First-principles data

compound & space group & case & theory & remark & result \\
\hline
TbMoO4Cl & C2/m & electrons & HSE06 & - & Seebeck coefficient at 900 K (doping 1e+18 per cm³) -677 μV/K; Seebeck coefficient at 900 K (doping 1e+19 per cm³) -478 μV/K; Seebeck coefficient at 900 K (doping 1e+20 per cm³) -283 μV/K; Seebeck coefficient at 900 K (doping 1e+21 per cm³) -111 μV/K \\
Zr2AlGe(10-1) slab & P2_1/m, No. 11 & - & r2SCAN & on (10−1), with the saddle 0.12 eV below the gas & barrier to splitting gaseous H2 in r2SCAN 0 eV \\
Cs3BAsP & Cc, No. 9 & - & HSE06 & - & calculated least direct gap 2.41 eV \\
CuBO2 & I-42d, No. 122 & at T = 300 K & r2SCAN & - & lattice thermal conductivity within one 100 nm grain (a) 4.2 W/(m K); lattice thermal conductivity within one 100 nm grain (b) 4.2 W/(m K); lattice thermal conductivity within one 100 nm grain (c) 4.6 W/(m K) \\
Mn11Ta4O21 & P-3c1, No. 165 & - & r2SCAN+U & - & bulk modulus 154 GPa \\
2H-MoS2 & P6_3/mmc, No. 194 & Hf incorporated on the Mo sublattice, growth conditions giving the lowest defect formation energy & r2SCAN+rVV10 with HSE06 band edges & - & formation energy with Fermi level at valence band top (charge +1) 2.50 eV; formation energy with Fermi level at valence band top (charge 0) 1.67 eV; formation energy with Fermi level at valence band top (charge -1) 2.02 eV; formation energy with Fermi level at valence band top (charge -2) 2.80 eV \\
KMg4SbBi2 & P4/mmm, No. 123 & uniaxial strain ∥ [001]: +0.8% & HSE06 & - & lowest optical phonon at the zone centre (negative if imaginary) 41.83 cm⁻¹ \\
PrCo9Si4 & I4/mcm & - & r2SCAN & - & site moments without 4f moments (Pr) -0.06 μB; site moments without 4f moments (Si) -0.05 μB \\
Sc2ZrPt9 & P4/mmm & - & r2SCAN & - & states at the Fermi level 0.55 per eV per atom \\
Nb2VSe8S & P2_1/m, No. 11 & - & r2SCAN+rVV10 & - & largest atomic moment 1.03 μB; magnetisation 0.00 T; size of the spin polarisation at Fermi level 0.00 %; lead of parallel spins over the best other order -13 meV per magnetic atom \\
AuIn2Se4 & I-4, No. 82 & - & r2SCAN+rVV10 & - & resistivity times mean free path along worst axis 26.9 ×10⁻¹⁶ Ω m² \\
BaPdO3 & P6_3cm, No. 185 & - & r2SCAN & - & mean Bader basin volume (Ba) 23.7 Å³; mean Bader basin volume (Pd) 11.0 Å³; mean Bader basin volume (O) 13.5 Å³ \\
Co5Pd3 & Amm2 & - & SevenNet-0 (machine-learned potential) & - & energy of formation 0.07 eV per atom \\
Tl2PbCeS4 & P2/m, No. 10 & - & r2SCAN shifted to the HSE06 gap+SOC & - & calculated onset above band gap 0.39 eV; onset of direct absorption at 10 per μm 2.44 eV; direct absorption at 589 nm 7.9 per μm; efficiency of an ideal solar cell 0.5 μm thick by direct absorption 17.6 % \\
Sr3Mg4 & I4/mmm, No. 139 & - & r2SCAN & - & permittivity at 633 nm (ε1) -12; permittivity at 633 nm (ε2) 11 \\
SrHfPt & P4/nmm, No. 129 & - & PBEsol & - & resistivity times mean free path, ρλ (in the basal plane) 12.13 10⁻¹⁶ Ω m²; resistivity times mean free path, ρλ (along c) 93.14 10⁻¹⁶ Ω m²; Poisson's ratio (Hill average) 0.311; longitudinal speed of sound in a polycrystal 3.147 km/s; transverse speed of sound in a polycrystal 1.647 km/s; elastic Debye temperature 184.3 K \\
MgAs4 & P4_12_12, No. 92 & temperature: 300, bands: hse06, carriers: holes, doping: 19 & phonons at Γ and the response to a field (r2SCAN) & - & static permittivity, as AMSET was given it 14.5; polar phonon's effective energy 23 meV \\
Mg3YZn4 & P4/mmm & - & PBEsol & without LO-TO splitting & top optical phonon 257 cm⁻¹ \\
R-3m PdCoO2(01-12) on Ccce AuSn4(010) & - & - & r2SCAN+rVV10 & - & work of separation 1.29 J/m²; shortest distance across 2.14 Å; contact potential 0.77 eV \\
AuPS4 & P-1 & (101) surface, ending in S over 2 S, from the bulk band edges & HSE06 & - & surface ionization energy 6.44 eV \\
TlGaMo2O8 & P-3m1, No. 164 & - & r2SCAN & - & distance to the next valence band 0.00 eV \\
Ga2TeS2 & I4_1md, No. 109 & - & GW (G₀W₀@r2SCAN) & - & calculated band gap 3.53 eV \\
orthorhombic Mo2C(010) grown on monoclinic Ta2O5(110) & - & - & r2SCAN+rVV10 & - & shortest distance across 2.07 Å; interface dipole 0.64 eV \\
antiperovskite Yb3SnO(110) slab & - & terminated by half a plane of Yb, with YbSnO beneath & r2SCAN & - & outer atoms move out from slab middle (Yb) -0.06 Å \\